With r2SCAN, we obtain for the 151Eu Mössbauer spectrum of Ir4Eu3Ge4 (I-43m, no. 217) a europium isomer shift referenced to EuF3 of -8.4 mm/s, a quadrupolar coupling constant at the Eu nucleus of -41.36 mm/s and a main component V_zz of the EFG tensor at Eu of -32.9 ×10²¹ V/m². With r2SCAN, we obtain for ZrCu2Ga3 (Cmmm) a Bader partial charge averaged over Zr sites of 1.33 e, a Bader partial charge averaged over Cu sites of -0.27 e and a Bader partial charge averaged over Ga sites of -0.27 e. Calculations on Ni5ZrB2 (Immm, no. 71) with r2SCAN yield an electronic DOS at the Fermi energy of 0.39 per eV per atom. Calculations on K2CrPu3O12 (C2/m) with r2SCAN yield a magnetization M of 0.44 μB per atom. Calculations on Al2Cs2Sb2O7 (P-3m1, no. 164) (at T = 300 K) with r2SCAN yield a 50% quantile of the κ_L-weighted phonon frequency distribution of 45 1/cm and a 90% quantile of the κ_L-weighted phonon frequency distribution of 181 1/cm. With r2SCAN+U, we obtain for Mn6Li5O12 (P1, no. 1) a density of states effective mass for electrons of 6.1 m_0, a 300 K effective density of conduction-band states N_C of 3.8e+20 per cm³, a splitting between the lowest CB and the next like-spin CB of 0.30 eV, a hole effective mass of 4.5 m_0, a valence-band density-of-states effective mass of 6.6 m_0 and a 300 K effective density of valence-band states N_V of 4.2e+20 per cm³. With r2SCAN, we obtain for the Hf_{Ge}–F_{O} complex in quartz-type GeO2 a pairing energy (energy cost of separating the pair) for (F_{O}-Hf_{Ge})^1+ formed from F_{O}^1+ + Hf_{Ge}^0 of 0.48 eV. With r2SCAN, we obtain for W5Ge3 (I4/mcm, no. 140) (at T = 600 K) a 3rd-order/2nd-order force ratio in percent for thermal displacements with classical statistics of 19, a Γ_4ph as a percentage of Γ_total for heat-carrying phonons of 10 and a 100 × κ_C/(κ_P + κ_C) of 14.